- CaZrHf2O7 (space group C2): HSE06+BSE binding energy E_b of the lowest-energy direct exciton 0.969 eV, photon energy of the first optically allowed exciton resonance 5.427 eV, real part of the complex refractive index at 589 nm with excitonic effects 2.014
- NaAuF6 (space group R-3): HSE06+BSE binding energy E_b of the lowest-energy direct exciton 3.869 eV, photon energy of the first optically allowed exciton resonance 3.376 eV